[HSEsol] Be2PdS3 (P-4m2): total magnetic moment per formula unit = 0.00 μB
[PBEsol] Sr16Ni13H48 (Fm-3m): total spin moment = 0.00 μB/formula unit
[r2SCAN+rVV10] karelianite (vanadium sesquioxide) (remark: in its own antiferromagnetic order): magnetic moment = 0.00 μB per formula unit
[r2SCAN] La2Y (P-3m1): total spin moment = 0.83 μB per formula unit